- monoclinic TaV₂N (C2/m, no. 12): MACE-MPA-0 (machine-learned potential) cell volume V (Z = 2) 98.56 Å³
- LiCuMn4S8 (F-43m): DFT (PBE) conventional cell volume 938.4 Å³, number of formula units Z 4
- rhombohedral titanium dioxide (TiO₂) (R32, no. 155): DFT (PBE) unit-cell volume (hexagonal axes, 27 atoms) 632.3 Å³, volume per atom 23.42 Å³
- Ta5Ge3 (I4/mcm): optB86b-vdW cell volume 528.0 Å³, number of atoms in the cell 32
- cubic Ba₃GeO (Pm3̄m, no. 221): DFT (PBEsol) unit cell volume (5 atoms) 149.1 Å³, volume per atom 29.82 Å³
- tetragonal Sc₃V₃Tl₂C₂ (P4̄m2, no. 115): r2SCAN meta-GGA (remark: doubtful) conventional cell volume 164.2 Å³, number of formula units Z 1, volume per atom 16.42 Å³
- monoclinic RbNaMgO₂ (C2/c, no. 15): MACE-MPA-0 (machine-learned potential) unit cell volume 330.3 Å³, number of formula units Z 4
- cubic TiCoPtAl (F4̄3m, no. 216): BLYP volume of the conventional unit cell 234.5 Å³, number of formula units Z 4
- hexagonal ScAgBe₄ (P6̄m2, no. 187): r2SCAN meta-GGA unit-cell volume (6 atoms) 74.10 Å³
- hexagonal silver chloride (AgCl) (P6₃/mmc, no. 194): r2SCAN+rVV10 conventional cell volume (4 atoms) 84.08 Å³
- orthorhombic Zr₅FePt₂ (Pbam, no. 55): r2SCAN meta-GGA volume of the conventional unit cell (16 atoms) 316.5 Å³
- tetragonal CoCuAl₂ (P4/mmm, no. 123): DFT-LDA unit-cell volume 46.62 Å³, number of formula units Z 1, volume per atom 11.66 Å³
- tetragonal Sr₄Zn₄BiAs₃F₄ (I4mm, no. 107): HSE06 hybrid DFT unit cell volume (Z = 2) 652.5 Å³, volume per atom 20.39 Å³
- tetragonal TlCu₄S₃ (P4/mmm, no. 123): r2SCAN meta-GGA unit cell volume (8 atoms) 139.9 Å³
- Tl2Ca3Br8 (C2/m): r2SCAN+rVV10 unit cell volume 938.1 Å³, number of atoms in the cell 26
- CdHg3Te4 (Amm2): r2SCAN meta-GGA cell volume V 598.9 Å³, number of formula units Z 2
- hexagonal LiCaScF₆ (P6̄, no. 174): r2SCAN meta-GGA volume of the unit cell (Z = 1) 96.01 Å³
- Si3GeC4 (P-43m): DFT (PBE) unit-cell volume 87.22 Å³, number of formula units Z 1, volume per atom 10.90 Å³
- monoclinic MgZn₂O₃ (Cc, no. 9): r2SCAN meta-GGA volume of the unit cell 283.2 Å³, number of formula units Z 4
- orthorhombic bismuth selenide (Pnma, no. 62): r2SCAN meta-GGA conventional cell volume (20 atoms) 594.2 Å³
- high cristobalite (silica): DFT (PBE) unit cell volume (Z = 8) 424.1 Å³
- tetragonal MgAg₂SnS₄ (I4̄, no. 82): r2SCAN meta-GGA cell volume V (Z = 2) 382.4 Å³, volume per atom 23.90 Å³
- Ga2HfO5 (C2/c): r2SCAN meta-GGA unit cell volume (Z = 4) 341.8 Å³
- Ba2CoPtO6 (P-3m1): r2SCAN+U unit cell volume 141.9 Å³, number of formula units Z 1
- TaNb3V (Cm): DFT (PBEsol) cell volume V (Z = 2) 166.8 Å³, volume per atom 16.68 Å³
- LaH2I (P-3m1): DFT-LDA cell volume V 155.3 Å³, number of formula units Z 2
- Ta3V3N4 (P4mm): PET-OMat-S (machine-learned potential) cell volume V 111.4 Å³, number of formula units Z 1
- rhombohedral SrNiMn₂ (R3m, no. 160): PET-OMat-S (machine-learned potential) (remark: not the ground state) cell volume V (hexagonal axes) 261.4 Å³, number of formula units Z 3, volume per atom 21.78 Å³
- rhombohedral NaFe₄ScO₈ (R3m, no. 160): r2SCAN meta-GGA unit cell volume (hexagonal axes, Z = 3) 474.6 Å³, volume per atom 11.30 Å³
- α-alumina: DFT (PBEsol) volume of the unit cell (hexagonal axes, 30 atoms) 257.8 Å³
- monoclinic gallium telluride: DFT-LDA volume of the unit cell (Z = 12) 696.3 Å³
- Mo4CoSi (I422): MACE-MPA-0 (machine-learned potential) cell volume (12 atoms) 169.3 Å³, volume per atom 14.11 Å³